## Mn7Se8 (space group P-4m2)
r²SCAN results
unit cell volume: 375.5 Å³
number of atoms in the cell: 15

## SrCu2GeS4 (space group P3221)
r²SCAN results
unit cell volume (Z = 3): 496.3 Å³
volume per atom: 20.68 Å³

## bct Sn (space group I4/mmm)
LDA results
unit cell volume: 51.43 Å³
number of atoms in the cell: 2
volume per atom: 25.72 Å³

## AlNaCs2P2 (space group Ibam)
rev-vdW-DF2 results
unit cell volume: 685.4 Å³
number of atoms in the cell: 24

## Co4Ni7Cu (space group P-3m1)
r²SCAN results
unit cell volume: 127.7 Å³
number of atoms in the cell: 12

## Al4NbTi (space group F-43m)
TM results
unit cell volume: 374.6 Å³
number of formula units Z: 4

## Cd7Ir3 (space group Im-3m)
SevenNet-l3i5 (machine-learned potential) results
unit cell volume: 855.8 Å³
number of formula units Z: 4

## ZnHg3Te4 (space group R3m)
CHGNet 0.3.0 (machine-learned potential) results
unit cell volume (hexagonal axes): 834.4 Å³
number of atoms in the cell: 24
volume per atom: 34.77 Å³

## Hg3Cd3S2Se4 (space group P3m1)
r²SCAN results
unit cell volume: 336.3 Å³
number of atoms in the cell: 12
volume per atom: 28.03 Å³

## Zn2CdMgTe4 (space group Fmm2)
HSE06 results
unit cell volume: 1013 Å³
number of formula units Z: 4
volume per atom: 31.66 Å³

## Al3Mn (space group P42/mnm)
PBEsol results
unit cell volume (Z = 4): 254.0 Å³

## SnAsS3 (space group R-3)
rev-vdW-DF2 results
unit cell volume (hexagonal axes): 761.7 Å³
number of formula units Z: 6

## CaMn2P4O14 (space group P1)
r2SCAN+U results
unit cell volume (21 atoms): 254.7 Å³
volume per atom: 12.13 Å³

## ZrNbO4 (space group I41md)
PBEsol results
unit cell volume (Z = 4): 293.2 Å³

## In2AsP (space group P-4m2)
r²SCAN results
unit cell volume: 108.3 Å³
number of formula units Z: 1

## Sr2ReCdO6 (space group Fm-3m)
SevenNet-l3i5 (machine-learned potential) results
unit cell volume: 575.5 Å³
number of formula units Z: 4

## GaTlSeTe (space group Fmmm)
LDA results
unit cell volume (32 atoms): 866.2 Å³

## Co (space group Fm-3m)
rSCAN results
unit cell volume (4 atoms): 43.11 Å³

## HgTe (space group I41/amd)
r2SCAN+D4 results
unit cell volume: 237.0 Å³
number of atoms in the cell: 8

## ZnNi7 (space group Fm-3m)
r²SCAN results
unit cell volume: 344.0 Å³
number of formula units Z: 4

## AgCuZnSnSe4 (space group I-4)
r2SCAN+rVV10 results
unit cell volume: 388.5 Å³
number of formula units Z: 2

## orthorhombic MnSb2S4
r²SCAN results
unit cell volume: 647.6 Å³
number of formula units Z: 4

## CaH2GeO4 (space group I-42d)
SevenNet-l3i5 (machine-learned potential) results
unit cell volume (32 atoms): 337.3 Å³
volume per atom: 10.54 Å³

## δ-Ga2O3
PBE results
unit cell volume (Z = 16): 834.6 Å³